Simulation summary

AlZr3N2 [P63/mmc] / r2SCAN / principal component of the electric field gradient at the aluminum site -4.79 ×10²¹ V/m² / Al-site field-gradient asymmetry parameter 0.00 / magnitude of C_Q(Al) 17.0 MHz / maximum aluminum nuclear quadrupole resonance (NQR) frequency 5.10 MHz / principal component of the electric field gradient at the nitrogen site -0.31 ×10²¹ V/m² / N-site field-gradient asymmetry parameter 0.00
KAuThSe3 [Cmcm] / r2SCAN+rVV10 / closest Au–Se contact distance 2.59 angstrom / closest Th–Se contact distance 2.94 angstrom / closest K–Se contact distance 3.29 angstrom
LaLuNi2Si4 [Amm2] / r2SCAN / calculated VBM–CBM gap 0.0 eV
TiVMo2O6 [R3], Ti-site Nb (Nb_Ti), 1 in 4 / r2SCAN+rVV10 (remark: doubtful) / total magnetization of the cell 3.001 μ_B / largest local magnetic moment (spin contribution) 1.776 μ_B
HTeO3 [Pna21] / r2SCAN+rVV10 / per-atom electron population of the occupied H(1s) states 0.3 / barycentre of the filled part of the H 1s band referenced to the valence band edge E_v -6.69 eV / per-atom electron population of the occupied Te(5s) states 1.1 / barycentre of the filled part of the Te 5s band referenced to the valence band edge E_v -8.98 eV / per-atom electron population of the occupied Te(5p) states 1.6 / barycentre of the filled part of the Te 5p band referenced to the valence band edge E_v -5.41 eV
beta1-NiZn [P4/mmm] / r2SCAN / width of the hyperbolic region 0.00 eV / average interband ε₂ between 800 and 2500 nm 20
MgNiZn10 [Imm2] / PET-OMat-S (machine-learned potential) / V/N 15 Å3/atom
FrKAg2Te2 [P-3m1] / PBEsol / B_0 27 GPa
La3Pd5Si [C2/m] / MS-B86bl / N(E) within ~0.4 eV of E_F 0.514 states/eV per atom
La2Pd4SnSb3 [P-4m2] / r2SCAN / Drude plasma energy ħΩ_p 3.77 eV / root-mean-square Fermi velocity 5.16 ×10⁵ m/s / figure of merit ρ_0λ 19.5 ×10⁻¹⁶ Ω m² / ω_p,min 2.75 eV / maximum plasma frequency 4.19 eV / ρλ product along the best axis 16.1 ×10⁻¹⁶ Ω m²
Zr8C2N [C2/m] / r2SCAN / Bader partial charge averaged over Zr sites 0.81 e / Bader partial charge averaged over C sites -2.25 e / Bader partial charge averaged over N sites -1.98 e
Mg6In5Ge [P2/m] / r2SCAN / average Bader volume of Mg 7.8 Å³ / average Bader volume of In 36.6 Å³ / average Bader volume of Ge 34.9 Å³
MgZn2Se2Te [P3m1] / r2SCAN0 / calculated VBM–CBM gap 2.3 eV
LiYRuH6 [F-43m] / r2SCAN / ΔH_f -0.6 eV/atom
La2Ga7Al [P-4m2] / r2SCAN / L* (CIELAB colour) 83 / a* 1 / color parameter b* 0.00 / chroma (C*_ab) 1
SrPdP [I41md], -1.5% uniaxial strain along [100] / r2SCAN / N(E) within ~0.2 eV of E_F 0.411 states/eV per atom / strain energy per atom 1.424 meV/atom / tension-positive uniaxial stress -1.385 GPa
CuSbS2 [P-1] / r2SCAN+rVV10 / electron effective mass at 5° from the b axis 0.16 m_0 / effective mass m_n* for electrons 5° away from the a axis 0.62 m_0 / electron effective mass at 4° from the normal to the ab plane 2.1 m_0
Rh(111) on YF3(111) (β-YF3 structure) / r2SCAN+rVV10 / separation between the metal and substrate slabs 2.00 angstrom
YHfCo4 [F-43m] / r2SCAN / orbital-resolved DOS at E_F for Y 4d (eV⁻¹ per Y atom) 0.42 / orbital-resolved DOS at E_F for Hf 5d (eV⁻¹ per Hf atom) 0.57 / orbital-resolved DOS at E_F for Co 3d (eV⁻¹ per Co atom) 0.76
Zr8Re [C2/m], (20-1) face / r2SCAN / surface energy σ 1.6 J/m2
CaMg7Si8O24 [P1] / r2SCAN / average Bader volume of Ca 11.2 Å³ / average Bader volume of Mg 4.8 Å³ / average Bader volume of Si 2.8 Å³ / average Bader volume of O 15.0 Å³
TiTaP2 [R-3m] / r2SCAN / ΔH_f -0.6 eV/atom
Y3Os4Si12 [Cmce] / r2SCAN / closest Os–Si contact distance 2.33 angstrom / closest Y–Si contact distance 2.98 angstrom
CsMg4PAs2 [P4/mmm], at 3 GPa / LDA / V/N 23 Å3/atom
Mg7Au2Ga [P3m1] / r2SCAN / Drude plasma energy ħΩ_p 5.49 eV / root-mean-square Fermi velocity 7.98 ×10⁵ m/s / figure of merit ρ_0λ 14.0 ×10⁻¹⁶ Ω m² / ω_p,min 4.79 eV / maximum plasma frequency 5.81 eV / ρλ product along the best axis 12.8 ×10⁻¹⁶ Ω m²
Ag5Au2 [C2/m] / EAM (force field) / V/N 17 Å3/atom
bixbyite indium(III) oxide, In monovacancy (V_In), site 24d at 0.28 0 0.25 / r2SCAN with HSE06 band edges (remark: further charges may be stable) / trap level E_t − E_v (+3/+2) 0.06 eV / trap depth E_c − E_t (+3/+2) 2.54 eV / trap level E_t − E_v (+2/+1) 0.99 eV / trap depth E_c − E_t (+2/+1) 1.61 eV / trap level E_t − E_v (+1/0) 1.22 eV / trap depth E_c − E_t (+1/0) 1.38 eV
Sr2Pd3Al4Si [P-4m2] / r2SCAN / width of the hyperbolic region 0.00 eV / average interband ε₂ between 800 and 2500 nm 37
Sc2NiPt2 [Immm] / r2SCAN / cohesive energy including spin-orbit coupling 5.53 eV/atom
MgAgIn [P-6m2] / r2SCAN / principal component of the electric field gradient at the magnesium site -0.16 ×10²¹ V/m² / Mg-site field-gradient asymmetry parameter 0.00 / magnitude of C_Q(Mg) 0.780 MHz / maximum magnesium nuclear quadrupole resonance (NQR) frequency 0.234 MHz / principal component of the electric field gradient at the silver site 6.12 ×10²¹ V/m² / Ag-site field-gradient asymmetry parameter 0.00
Sc3Bi2Se [Fddd] / r2SCAN / orbital-resolved DOS at E_F for Sc 3d (eV⁻¹ per Sc atom) 0.75 / orbital-resolved DOS at E_F for Bi 6s (eV⁻¹ per Bi atom) 0.003 / orbital-resolved DOS at E_F for Bi 6p (eV⁻¹ per Bi atom) 0.095 / orbital-resolved DOS at E_F for Se 4p (eV⁻¹ per Se atom) 0.040
anorpiment (As2S3) [P-1], Cl on S's site, site 2i at 0.31 0.78 0.62 / r2SCAN+rVV10 with HSE06 band edges / ZPL energy for hole capture by the -1 charge state 1.44 eV / classical hole capture barrier from the configuration coordinate diagram (initial charge -1) 0.06 eV